Calculated properties

crystal & symmetry & case & expt. & method & remark & result \\
\hline
Ba2Sr3Al5Sn & P-6m2 & - & - & r2SCAN & - & volume-specific absorption cross-section σ$_{abs}$/V of a small sphere in H₂O (400–700 nm) 15 μm²/μm³; volume-specific absorption cross-section σ$_{abs}$/V of a small sphere in H₂O (700–1350 nm) 4.4 μm²/μm³ \\
tetragonal NdSF & P4/nmm, tetragonal & self-trapped electron polaron & - & r2SCAN & no self-trapped carrier was found & polaron stabilization energy 0.00 eV \\
monoclinic SrK$_2$P$_2$O$_6$ & C2/m, monoclinic & at T = 300 K & - & r2SCAN & - & phonon frequency below which 90% of the heat is carried for a grain size of 100 nm 525 cm⁻¹ \\
NaCu4Sb2 & R-3m & - & - & r2SCAN & - & density of states at the Fermi level with spin-orbit coupling 0.24 per eV per atom \\
orthorhombic TaTiO$_4$ & Cmm2, orthorhombic & - & - & PBEsol & - & net magnetization 0.0 μ_B/atom \\
orthorhombic MoZrSi & Pmmn, orthorhombic & - & - & r2SCAN & - & ε″ (interband, 0.5 eV) 65; ε″ (interband, 0.75 eV) 42; ε″ (interband, 1 eV) 32; ε″ (interband, 1.25 eV) 30; ε″ (interband, 1.5 eV) 30; ε″ (interband, 2 eV) 23 \\
Sc4AgInAl2 & R-3m & - & - & r2SCAN & - & Sc 3d orbital occupancy per atom 1.9; normalized first moment of the occupied Sc 3d projected density of states about E$_F$ -1.74 eV; Ag 4d orbital occupancy per atom 9.7; normalized first moment of the occupied Ag 4d projected density of states about E$_F$ -5.27 eV; In 5s orbital occupancy per atom 1.2; normalized first moment of the occupied In 5s projected density of states about E$_F$ -6.27 eV \\
monoclinic Mo$_5$Zr & C2/m, monoclinic & - & - & r2SCAN & - & spectral position of the reflectivity minimum 400 nm; reflectivity at the dip 56 % \\
trigonal FeK$_2$S$_2$F & P$\bar{3}$m1, trigonal & - & - & r2SCAN & - & energy offset ΔE to the next same-spin valence band 0.00 eV \\
hexagonal CuPd$_3$Sr$_2$ & P6$_3$/mmc, hexagonal & - & - & r2SCAN & - & real part of the dielectric constant at a wavelength of 633 nm -2.2; dielectric loss factor ε″ at 633 nm wavelength 19 \\
Na6FeF8 & Immm & - & - & r²SCAN+U & - & spin splitting between the valence band edges 1.69 eV; opposite-spin conduction band edge above the CBM 0.15 eV \\
Ba6Au5Sn & Immm & - & - & r2SCAN & - & V$_{zz}$ at the Sn nucleus 7.26 ×10²¹ V/m²; asymmetry parameter of the electric field gradient at Sn 0.90 \\
ZnAl2GeN4 & I-42m & - & - & r2SCAN & - & NN Ge–N separation 1.86 Å; NN Al–N separation 1.89 Å; NN Zn–N separation 2.03 Å \\
orthorhombic TaBiCa$_2$O$_6$ & Cmc2$_1$, orthorhombic & - & - & r2SCAN & - & NN Ta–O separation 1.84 Å; NN Bi–O separation 2.22 Å; NN Ca–O separation 2.32 Å \\
rhombohedral Np$_3$PbK$_2$S$_8$ & R3m, rhombohedral & - & - & r²SCAN+rVV10 & - & ΔE$_{hull}$ 101 meV/atom; crystal binding energy relative to isolated atoms 4.72 eV atom⁻¹; mass density 4.86 g/cm³; energy of formation including the spin-orbit interaction -1.531 eV atom⁻¹ \\
KAg2GeF8 & P-1 & - & - & r²SCAN shifted to the HSE06 gap & - & photon energy hν at the 10 per micron onset of direct absorption 1.39 eV; ideal solar conversion efficiency of a 0.5 micron thick PV cell without phonon-assisted absorption 23.2 % \\
YCo2Si2 & I4/mmm & on the lattice of YAu2Si2 & - & MS2 & - & theoretical energy gap 0.0 eV \\
orthorhombic strontium metasilicate & P2$_1$2$_1$2$_1$, orthorhombic & - & SrSiO3 (C2/c): static permittivity 7 (approximate value) & r2SCAN & - & static ε$_r$ 10 \\
orthorhombic NiCoMg & Amm2, orthorhombic & - & - & r²SCAN+rVV10 & - & V/N 13 Å³/atom \\
tetragonal Fe$_2$BaSb$_2$ & I4/mmm, tetragonal & - & - & r2SCAN & - & V/N 26 Å³/atom \\
trigonal Zn$_{10}$Ag$_6$Pd & P$\bar{3}$1m, trigonal & - & - & r2SCAN & - & average QTAIM atomic volume of Pd 18.9 Å^3; average QTAIM atomic volume of Ag 18.1 Å^3; average QTAIM atomic volume of Zn 13.8 Å^3 \\
(100)-oriented B20 nickel monosilicide surface & P2$_1$3, cubic & NiSi termination above NiSi & NiSi (Pnma): work function 4.7 eV & r2SCAN & - & vacuum work function 4.7 eV \\
trigonal InFeAg$_2$O$_4$ & P$\bar{3}$m1, trigonal & - & - & r²SCAN+U & - & ΔE$_{hull}$ 28 meV/atom; mass density 6.86 g/cm³ \\
trigonal SnPd$_2$Au & P3m1, trigonal & - & - & HSEsol+SOC & - & near-Fermi-level density of states (DOS, window half-width ≈ 0.2 eV) 0.360 states/eV per atom; Fermi velocity averaged over the Fermi surface 6.162 10⁵ m/s \\
(012)-oriented orthorhombic tetraarsenic triselenide surface & Pnma, orthorhombic & - & - & r²SCAN+rVV10 & perhaps lowered by a distortion & γ$_{surf}$ 0.2 J/m² \\
tetragonal RhNiSr$_2$O$_6$ & I4/m, tetragonal & - & - & r²SCAN+U and PBEsol+U & - & band center of the strongest IR absorption 602 cm⁻¹; integrated intensity of the strongest infrared absorption band 4035 km/mol; total integrated IR intensity 10937 km/mol; max. polar LO freq. 656 cm⁻¹ \\
tetragonal Al$_4$GaAs$_4$Sb & I$\bar{4}$m2, tetragonal & - & - & r2SCAN & - & E$_f$ -0.5 eV atom⁻¹ \\
tetragonal Al$_3$Ni$_2$Mn & P4/mmm, tetragonal & - & - & r2SCAN & - & net magnetization 0.5 μ_B/atom \\
trigonal Zn$_2$Pt$_2$Ca$_3$P$_4$ & P$\bar{3}$m1, trigonal & - & - & r2SCAN & - & ε″ (interband, 0.5 eV) 0.70; ε″ (interband, 0.75 eV) 0.51; ε″ (interband, 1 eV) 1.6; ε″ (interband, 1.25 eV) 9.5; ε″ (interband, 1.5 eV) 12; ε″ (interband, 2 eV) 5.5 \\
TlNi3O6 & C2/m & - & - & r²SCAN+U & - & Weiss constant θ 54 K \\
glassy La$_2$O$_3$ & - & interstitial Co (Co$_\text{i}$), site-to-site average & - & HSE06 & this method missed its lab check; a learned potential made the glass & vertical charge transition level above the VBM, charge +4 to +3 1.64 eV; vertical CTL (+4 → +3) depth from the CBM 3.13 eV; vertical charge transition level above the VBM, charge +3 to +2 2.62 eV; vertical CTL (+3 → +2) depth from the CBM 2.15 eV; vertical charge transition level above the VBM, charge +2 to +3 0.24 eV; vertical CTL (+2 → +3) depth from the CBM 4.53 eV \\
orthorhombic UCe$_2$LaO$_8$ & Pmmm, orthorhombic & - & - & r²SCAN+U & - & ΔE$_{hull}$ 22 meV/atom; mass density 7.91 g/cm³ \\